{"compound": "intermetallic Ti₅W", "space_group": "P6̄2m", "method": "DFT (r2SCAN)", "net spin moment [μ_B/atom]": 0.16}
{"compound": "Chevrel-phase NpMo₆Se₈", "space_group": "R3̄", "method": "hybrid DFT (HSE06)", "net spin moment [μ_B/atom]": 0.20}
{"compound": "magnesium vanadium nitride MgVN₂", "space_group": "R3̄m", "system": "spins alternating (10-11) planes", "method": "HISS", "net spin moment [μ_B/atom]": 0.00}
{"compound": "ZrSnMoO6", "space_group": "Cm", "method": "hybrid DFT (HSE06)", "net spin moment [μ_B/atom]": 0.22}
{"compound": "AlHTe", "space_group": "P6₃/mmc", "method": "r²SCAN+rVV10", "net spin moment [μ_B/atom]": 0.00}
{"compound": "Eu₄Sb₂O", "space_group": "I4/mmm", "method": "r²SCAN+rVV10", "net spin moment [μ_B/atom]": 4.00}
{"compound": "vanadium platinum telluride VPtTe₄", "space_group": "P3̄m1", "method": "r²SCAN+SOC", "net spin moment [μ_B/atom]": 0.29}
{"compound": "Cu3P2O8", "space_group": "P-1", "method": "hybrid DFT (HSE06)", "remark": "not the ground state", "net spin moment [μ_B/atom]": 0.23}
{"compound": "intermetallic V₂MnFe", "space_group": "Fm3̄m", "method": "DFT (r2SCAN)", "remark": "doubtful", "net spin moment [μ_B/atom]": 0.25}
{"compound": "Ru2CoPt4Ag", "space_group": "P4/mmm", "method": "DFT (LDA)", "net spin moment [μ_B/atom]": 0.43}
{"compound": "europium", "space_group": "Cmme", "method": "DFT (r2SCAN)", "net spin moment [μ_B/atom]": 0.00}
{"compound": "copper zinc oxide CuZn₄O₅", "space_group": "Immm", "method": "AM05", "net spin moment [μ_B/atom]": 0.07}
{"compound": "astatine bromide", "space_group": "Cmc2₁", "method": "r²SCAN+D4", "net spin moment [μ_B/atom]": 0.00}
{"compound": "Cr9FeB6", "space_group": "I4/m", "method": "DFT (r2SCAN)", "net spin moment [μ_B/atom]": 0.00}
{"compound": "Fe5Co3", "space_group": "I4/mmm", "method": "DFT (r2SCAN)", "net spin moment [μ_B/atom]": 2.38}
{"compound": "manganese aluminum germanide Mn₂Al₃Ge", "space_group": "C2", "method": "DFT (r2SCAN)", "net spin moment [μ_B/atom]": 0.00}